At the r²SCAN+rVV10 level, C30H32Cl2Cu2N6O2S2 in C2/m, monoclinic shows an energy above the convex hull of 230 meV/atom, an E_coh of 4.80 eV atom⁻¹ and a density of 1.75 g/cc.
At the r²SCAN+rVV10 with HSE06 band edges level, W(110) [Im-3m] on top of InN(10-10) [P63mc] (remark: this method failed a lab check: a barrier's change between two metals on one substrate) shows an n-type Schottky barrier height of -0.640 eV and a p-type Schottky barrier height of 1.32 eV.
According to r2SCAN, Suzuki-type Li6MgBr8 in Fm-3m, cubic has a d_NN(Mg–Br) of 2.67 Å and a d_NN(Li–Br) of 2.74 Å.
At the DD-RSH-CAM level, O vacancy in Bi2PdZrO6 in C2 (site 4c at 0.09 0.2 0.3) (remark: further charges may be stable) shows a (+/2+) level relative to the valence band maximum of 1.83 eV, a (+/2+) level's depth below the conduction band minimum of 1.50 eV, a (0/+) level relative to the valence band maximum of 2.27 eV and a (0/+) level's depth below the conduction band minimum of 1.07 eV.
At the BEEF-vdW level, TiZrNbN2 in R3m, rhombohedral (remark: doubtful: it includes the strain energy of another functional's geometry) shows an enthalpy of formation of -1.25 eV atom⁻¹.
According to r²SCAN+rVV10, the (112) surface of Cs2AuN3 in P4/mbm has a surface ionization potential (IP) of 4.48 eV.
At the r2SCAN level, Ba3ZnIn2 in Cmmm shows a real part of the relative permittivity at 633 nm of -8.5 and an Im(ε) at 633 nm of 16.
At the HSE06 level, the point defect Al_La in La20Al20O60 glass (mean over sites) (remark: this method missed its lab check; a learned potential made the glass; only 3 of 6 sites gave a value) shows a vertical transition level (-1 → 0) relative to the valence band maximum of 2.80 eV and a vertical charge transition level below the CBM, charge -1 to 0 of 2.47 eV.
According to PBEsol, Cr3CoBe3B2(0001) surface in P-62m, hexagonal has a specific surface energy of 3.27 J m⁻².
According to r²SCAN+rVV10, Ca2ZnO2Br2 in I4/mmm has a d_NN(Zn–O) of 1.97 Å, a d_NN(Ca–O) of 2.48 Å and a d_NN(Zn–Br) of 2.86 Å.
At the r2SCAN level, Y8Ge3PSe4 in R-3m, rhombohedral shows an electric field gradient V_zz at Ge of 0.71 ×10²¹ V/m², a Ge quadrupolar asymmetry parameter η_Q of 0.32, a Ge quadrupolar coupling constant C_Q (absolute value) of 3.39 MHz, a highest Ge NQR frequency of 0.560 MHz, an electric field gradient V_zz at P of 0.80 ×10²¹ V/m² and a P quadrupolar asymmetry parameter η_Q of 0.00.
According to HSE06, Al2Te3 in I41md, tetragonal has a calculated minimum direct band gap of 2.613 eV. Experimentally, Al2Te3 (hexagonal, P63mc) has a band gap of 2.2 eV.